compound & symmetry & case & method & result \\
\hline
IrV3O9 & C2/c, no. 15 & (100) facet, top layer half a plane of Ir, then O, from the bulk band edges & r2SCAN+U & E_vac − E_VBM 6.67 eV \\
Bi2Cu2ScO4Se2 & I4/mmm, no. 139 & - & r2SCAN+rVV10 & worst-axis ρ0λ 699 ×10⁻¹⁶ Ω m² \\
AgCd2GaSe4 & I-42m & - & a fit to the RPA's screening (on r2SCAN's bands) & range-separation parameter μ 1.19 Å⁻¹ \\
CrPTe & P213, no. 198 & - & r2SCAN and PBEsol+U & maximum squared thickness-shear coupling factor 0.0 %; maximum clamped-film piezoelectric constant e31,f 0.04 C/m²; maximum energy harvesting figure of merit 0.01 GPa \\